Calculated properties

With AM05, we obtain for Pt2NiZn (I4/mmm) (spins alternating (110) planes) (remark: doubtful: it includes the strain energy of another functional's geometry) a total energy relative to the FM-initialised calculation of 4.50 meV per Ni atom.